Computed values

1. BaAgAmSe3 in Cmcm: r2SCAN+rVV10 DOS at the Fermi level 0.54 per eV per atom
2. YScNiCu in F-43m: DFT-r2SCAN DOS at the Fermi level 0.72 per eV per atom
3. Mg3Ga in P63/mmc: DFT-r2SCAN DOS at the Fermi level 0.42 per eV per atom
4. HfCrIn5 in P4/mmm: DFT-r2SCAN DOS at the Fermi level 0.35 per eV per atom
5. V5Se2S2 in C2/m: DFT-r2SCAN DOS at the Fermi level 0.062 per eV per atom
6. Ag3TeS4 in I-42m: r2SCAN+rVV10 DOS at the Fermi level 0.42 per eV per atom
7. La3Pt7Ag2 in R-3m: DFT-r2SCAN DOS at the Fermi level 0.56 per eV per atom
8. V2Ru5Ge in Pbam: DFT-r2SCAN DOS at the Fermi level 0.52 per eV per atom
9. Y2AuAl6Ge4 in R-3m: DFT-r2SCAN DOS at the Fermi level 0.22 per eV per atom
10. HfCo in Cmcm: DFT-r2SCAN DOS at the Fermi level 0.33 per eV per atom
11. LaAu2Ga2 in I4/mmm: DFT-r2SCAN DOS at the Fermi level 0.48 per eV per atom
12. Hf4CoPd in P4/mcc: DFT-r2SCAN DOS at the Fermi level 0.93 per eV per atom
13. SrPt3As in I4mm: DFT-r2SCAN DOS at the Fermi level 0.69 per eV per atom
14. SrCo2Al3 in Cmcm: DFT-r2SCAN DOS at the Fermi level 0.55 per eV per atom
15. SrLa2As2 in P4/mbm: r2SCAN+rVV10 DOS at the Fermi level 0.37 per eV per atom
16. ZnGaAl in C2/m: DFT-r2SCAN DOS at the Fermi level 0.33 per eV per atom